First-principles data

## CaTaO2N (Pmc21), electrons
HSE06 with spin–orbit coupling results
maximum power factor per unit relaxation time (PF/τ) at 300 K: 14 ×10¹⁰ W/(m K² s)
maximum power factor per unit relaxation time (PF/τ) at 600 K: 40 ×10¹⁰ W/(m K² s)
maximum power factor per unit relaxation time (PF/τ) at 900 K: 67 ×10¹⁰ W/(m K² s)